Computed values

Sr2Au4Sn3Sb (P-4m2)
functional: r²SCAN
Sr 4d contribution to N(EF) in states per eV per Sr atom: 0.34
Au 5d contribution to N(EF) in states per eV per Au atom: 0.10
Sn 5s contribution to N(EF) in states per eV per Sn atom: 0.056
Sn 5p contribution to N(EF) in states per eV per Sn atom: 0.51
Sb 5s contribution to N(EF) in states per eV per Sb atom: 0.077
Sb 5p contribution to N(EF) in states per eV per Sb atom: 0.41

amorphous 31.3HfO2–11.7Al2O3–23.5ZrO2–33.5TeO2 (mol%)
functional: r²SCAN
remark: a learned potential made the glass
static relative permittivity: 16.278

ZnRu3Y4 (P4/mmm)
functional: r²SCAN
DOS(EF): 0.51 per eV per atom

Nb3Li2O6 (P63/mcm), spin-orbit: if heavy
functional: r2SCAN with the coupling to phonons
r2SCAN electronic specific heat coefficient γ, including any spin-orbit correction: 8.72 mJ/(mol K²)

Mn5Ge2 (Ibam)
functional: r²SCAN
theoretical bandgap: 0.00 eV

ScAg2F5 (Immm)
functional: HSE06+BSE
binding energy Eb of the lowest-energy direct exciton: 1.398 eV

Co2ZrSiC (Cmcm)
functional: r²SCAN
Zr 4d contribution to N(EF) in states per eV per Zr atom: 0.55
Co 3d contribution to N(EF) in states per eV per Co atom: 0.34
Si 3p contribution to N(EF) in states per eV per Si atom: 0.075
C 2p contribution to N(EF) in states per eV per C atom: 0.063

ZrMgY2S6 (P21/c)
functional: HSE06
theoretical smallest valence-to-conduction band separation at the same k-point: 2.84 eV